DFT results

orthorhombic U₃O₈ (Cmcm) was studied in r2SCAN+rVV10, where its ΔHf equals -3.4 eV atom⁻¹. As measured, U3O8 (α, Amm2) has a formation enthalpy of -854.1 kcal/mol, or -3.367 eV/atom (298 K, combustion calorimetry). Y4Al2O (I4/mmm) was studied in r2SCAN+rVV10, where its ΔHf equals -1.1 eV atom⁻¹. tetragonal RhIr₂Ga₄ (I4/mmm) was studied in r2SCAN, where its ΔHf equals -0.5 eV atom⁻¹. tetragonal Fe₆PtPdNi₂ (P4mm) was studied in PBEsol, where its ΔHf equals 0.0 eV atom⁻¹. Within r2SCAN, orthorhombic Mn₅Al₆ (Immm) is found to have a ΔHf of -0.3 eV atom⁻¹. Within r2SCAN+rVV10, monoclinic InZr₂Te₄ (P2/m) is found to have a ΔHf of -0.9 eV atom⁻¹. trigonal WNbC₂ (P31m) was studied in r2SCAN+SOC, where its ΔHf equals -0.1 eV atom⁻¹. Within r2SCAN+rVV10, monoclinic Ba₁₂Pd₅Cu (C2/m) is found to have a ΔHf of -0.3 eV atom⁻¹. rhombohedral Tl₂PbMo₂O₈ (R3̄m) was studied in r2SCAN, where its ΔHf equals -1.8 eV atom⁻¹. orthorhombic TiW₂NbC₄ (Pmm2) was studied in optPBE-vdW, where its ΔHf equals -0.4 eV atom⁻¹. tetragonal ScMn₃Cu₁₂ (P4/mmm) was studied in MACE-MPA-0 (machine-learned potential) (remark: not the ground state), where its ΔHf equals 0.1 eV atom⁻¹. Within PBEsol, monoclinic Hg₂Zn₃S₃Te₂ (Cm) is found to have a ΔHf of -0.4 eV atom⁻¹.